First-principles data

Heusler ScPd2In (space group Fm-3m) was studied in SCAN, where its density of states within about 0.2 eV of the Fermi level equals 0.450 states/eV per atom and its mean Fermi velocity equals 7.083 10⁵ m/s.